Computed values

PBEsol gives MgIn2S4 (I-4, tetragonal) a hole mass (harmonic mean over directions) of 0.504 m_e, a shear modulus (Hill average) of 15.53 GPa, a Young's modulus (Hill average) of 39.67 GPa, an elastic constant C11 of 38.35 GPa, an elastic constant C12 of 23.89 GPa and an elastic constant C13 of 24.68 GPa. r2SCAN+D3(BJ)-ATM+SOC gives BaMg2Si2O7 (C2/c, monoclinic) (+1% uniaxial strain along [100]) (remark: doubtful) a hole mass (harmonic mean over directions) of 6.271 m_e. rVV10 predicts that Zr4Se3S5 (Cm) has a hole mass (harmonic mean over directions) of 0.296 m_e, a shear modulus (Hill average) of 19.29 GPa, a Young's modulus (Hill average) of 49.15 GPa, a highest zone-centre vibration of the computed cell of 312.7 cm⁻¹, an energy of mixing from ZrS2 and ZrSe2 in the P63mc structure of 2.553 meV/atom and a Poisson's ratio (Hill average) of 0.274. PBEsol gives Mg2BN2I (C2/c, monoclinic) a hole mass (harmonic mean over directions) of 1.314 m_e, a shear modulus (Hill average) of 33.22 GPa, a Young's modulus (Hill average) of 85.92 GPa, a Poisson's ratio (Hill average) of 0.293 and a longitudinal speed of sound in a polycrystal of 5.577 km/s. HSE06 gives Ba3Sr2SnS6 (C2, monoclinic) (remark: doubtful) a hole mass (harmonic mean over directions) of 1.257 m_e. r2SCAN predicts that Sn2Ge2STe2Se (Pm, monoclinic) has a hole mass (harmonic mean over directions) of 0.539 m_e. r2SCAN gives LaBi4ScO9 (Cm, monoclinic) a hole mass (harmonic mean over directions) of 1.350 m_e. MN15-L predicts that MgHgTe2 (P3m1, trigonal) has a hole mass (harmonic mean over directions) of 0.163 m_e. r2SCAN+D3(BJ) gives GaAl4P2As3 (I-4m2, tetragonal) a hole mass (harmonic mean over directions) of 0.283 m_e. rMGGAC gives Ga2Si2O7 (C2/m, monoclinic) a hole mass (harmonic mean over directions) of 1.718 m_e. vdW-DF-C09 predicts that Sr2MgS3 (P-3m1, trigonal) has a hole mass (harmonic mean over directions) of 0.489 m_e. r2SCAN predicts that TeF6 (Im-3m, cubic) (at 6 GPa) (remark: doubtful) has a hole mass (harmonic mean over directions) of 4.641 m_e.